[DFT (r2SCAN)] In2Ni2Ga2O9 (Pbam) (remark: another spin order may be lower): total spin moment = 2.00 μB per formula unit
[DFT (r2SCAN)] Rb7Pb7O9(BO3) (R3): total spin moment = 0.00 μB per formula unit
[DFT (r2SCAN)] RbAlF4 (Pmmn): magnetic moment = 0.00 μB per formula unit
[DFT (r2SCAN)] LuMnRu (Imma): total magnetic moment = 0.00 μB per formula unit
[DFT (PBEsol)] A-Gd2O3 (remark: other calculations of this phase find no net moment): net magnetic moment = 14.0 μB per formula unit
[DFT (r2SCAN)] Li2Zr3N4 (R-3m): magnetic moment per formula unit = 0.00 μB
[r²SCAN+U] Na4Fe(P3O9)2·2H2O (P-1) (remark: the magnetic order is undecided): magnetic moment per formula unit = 4.00 μB
[DFT (PBEsol)] Ti3NbCo8Al4 (Pm-3m): net magnetic moment = 4.87 μB per formula unit
[r²SCAN+rVV10] Sr2TiGeO6 (P4/mmm): total spin moment = 0.00 μB/formula unit
[N12] D03 Fe3Ge: net magnetic moment = 5.01 μB/formula unit
[DFT (PBE)] BaFeF4 (Cmc21) (remark: in its own antiferromagnetic order): magnetic moment per formula unit = 0.00 μB
[mTASK] ilmenite NiTiO3 (R-3) (remark: not the ground state): total magnetic moment = 2.0 μB/formula unit
[r²SCAN+rVV10] UCuSb2 (P21/m) (remark: the magnetic order is undecided): magnetic moment = 2.63 μB/formula unit
[r²SCAN+rVV10] Pb2SnGeTe4 (Cm): magnetic moment = 0.00 μB/formula unit
[DFT (r2SCAN)] monoclinic MoO2: magnetic moment per formula unit = 0.00 μB
[DFT (PBEsol)] TaRu3 (Pm-3m): magnetic moment = 0.00 μB/formula unit